Computed values

| Crystal | Space group | System | Functional | Average lattice thermal conductivity at 300 K (r2SCAN) [W m⁻¹ K⁻¹] | Minimum over directions of the lattice thermal conductivity κl at 300 K from r2SCAN Boltzmann transport [W m⁻¹ K⁻¹] | Ratio of largest to smallest principal lattice thermal conductivity at 300 K from the phonon Boltzmann equation at the r²SCAN level | Average relative linewidth ⟨Γ/ω⟩ at 300 K from the r2SCAN phonon Boltzmann equation [%] | off-diagonal fraction κOD/κL at 300 K (BTE, r2SCAN) [%] |
|---|---|---|---|---|---|---|---|---|
| trigonal LiPmTe₂ | P3m1, No. 156 | temperature: 300 | Boltzmann equation in r²SCAN | 4.15 | 2.56 | 1.92 | 2.21 | 0.90 |